Simulation summary

In3NP2 (Cmc21, orthorhombic), (110) facet, 3.8 Å thick film
functional: hybrid DFT (HSE06)
surface electron affinity: 3.22 eV

Cu2NiO3 (Pmmn, orthorhombic)
functional: r²SCAN+U
highest phonon frequency: 593 cm-1
highest longitudinal phonon frequency at gamma: 593 cm-1
mean phonon frequency: 312 cm-1
Debye temperature of the mean phonon frequency: 599 K
widest phonon gap: 0 cm-1
zero point energy: 58.1 meV/atom

YbPtSb (F-43m, cubic)
functional: DFT (r2SCAN)
magnetic moment: 0.00 μB/atom

BaPbGeO4 (P212121, orthorhombic)
functional: r²SCAN shifted to the HSE06 gap
refractive index at long wavelengths: 1.95
electronic permittivity: 3.80
refractive index at 589 nm: 2.00
birefringence at long wavelengths: 0.013
birefringence at 589 nm: 0.016
Abbe number: 27